Calculated properties

formula & space group & case & method & result \\
\hline
LaMgAl₃ & I4mm & spin-orbit: if heavy & r²SCAN with the coupling to phonons & Sommerfeld coefficient γ in r2SCAN, with any correction for spin-orbit coupling 4.08 mJ/(mol K²) \\
Li3Sc5Se8 & R-3m & - & r²SCAN with the coupling to phonons & Sommerfeld coefficient γ in r2SCAN, with any correction for spin-orbit coupling 13.31 mJ/(mol K²) \\
La₄Pt₃Zn & Pmm2 & - & Eliashberg theory (on r²SCAN's linear response, with PBEsol's spin-orbit correction) & Sommerfeld coefficient γ in r2SCAN, with any correction for spin-orbit coupling 21.02 mJ/(mol K²); superconducting temperature by anisotropic Eliashberg theory in r2SCAN, with any correction for spin-orbit coupling 0.7 K; electron-phonon coupling λ in r2SCAN, with any correction for spin-orbit coupling 0.52; superconducting temperature by isotropic Eliashberg theory in r2SCAN, with any correction for spin-orbit coupling 0.7 K; London penetration depth without defects in r2SCAN, with any correction for spin-orbit coupling 67 nm; coherence length without defects in r2SCAN, with any correction for spin-orbit coupling 539 nm \\
ScZr₂ & R3̄m & spin-orbit: if heavy & r²SCAN with the coupling to phonons & Sommerfeld coefficient γ in r2SCAN, with any correction for spin-orbit coupling 17.84 mJ/(mol K²) \\
Ta₄N₅ & I4/m & - & Eliashberg theory (on r²SCAN's linear response, with PBEsol's spin-orbit correction) & Sommerfeld coefficient γ in r2SCAN, with any correction for spin-orbit coupling 8.57 mJ/(mol K²); superconducting temperature by anisotropic Eliashberg theory in r2SCAN, with any correction for spin-orbit coupling 12.4 K; electron-phonon coupling λ 1.489; superconducting temperature by isotropic Eliashberg theory in r2SCAN, with any correction for spin-orbit coupling 11.6 K; spread of the superconducting gap over the Fermi surface in r2SCAN, with any correction for spin-orbit coupling 77 %; London penetration depth without defects in r2SCAN, with any correction for spin-orbit coupling 59 nm \\
AgGaAl & F4̄3m & spin-orbit: if heavy & r²SCAN with the coupling to phonons & Sommerfeld coefficient γ in r2SCAN, with any correction for spin-orbit coupling 3.75 mJ/(mol K²) \\
Ti3NbC4 & R-3m & - & r²SCAN with the coupling to phonons & Sommerfeld coefficient γ in r2SCAN, with any correction for spin-orbit coupling 6.63 mJ/(mol K²) \\
Sc₂CuSi₃ & Fmmm & - & r²SCAN with the coupling to phonons & Sommerfeld coefficient γ in r2SCAN, with any correction for spin-orbit coupling 4.95 mJ/(mol K²) \\
PdV₂Se₆ & C2/m & - & r²SCAN with the coupling to phonons & Sommerfeld coefficient γ in r2SCAN, with any correction for spin-orbit coupling 9.46 mJ/(mol K²) \\
In3S4 & Fd-3m & - & r²SCAN with the coupling to phonons & Sommerfeld coefficient γ in r2SCAN, with any correction for spin-orbit coupling 12.93 mJ/(mol K²) \\
Mg₃InB₄ & P6̄m2 & spin-orbit: if heavy & r²SCAN with the coupling to phonons & Sommerfeld coefficient γ in r2SCAN, with any correction for spin-orbit coupling 5.08 mJ/(mol K²) \\
FeCo₃Si₈ & Pm3̄m & spin-orbit: if heavy & r²SCAN with the coupling to phonons & Sommerfeld coefficient γ in r2SCAN, with any correction for spin-orbit coupling 21.72 mJ/(mol K²) \\
YSc₂Zr₂N₅ & C2/m & spin-orbit: if heavy & r²SCAN with the coupling to phonons & Sommerfeld coefficient γ in r2SCAN, with any correction for spin-orbit coupling 6.70 mJ/(mol K²) \\
ZrTiC2 & R-3m & - & r²SCAN with the coupling to phonons & Sommerfeld coefficient γ in r2SCAN, with any correction for spin-orbit coupling 1.54 mJ/(mol K²) \\
BaCuGa & P6₃/mmc & spin-orbit: if heavy & r²SCAN with the coupling to phonons & Sommerfeld coefficient γ in r2SCAN, with any correction for spin-orbit coupling 9.53 mJ/(mol K²) \\
Sc₂AgSi₂ & P4/mbm & - & r²SCAN with the coupling to phonons & Sommerfeld coefficient γ in r2SCAN, with any correction for spin-orbit coupling 8.78 mJ/(mol K²) \\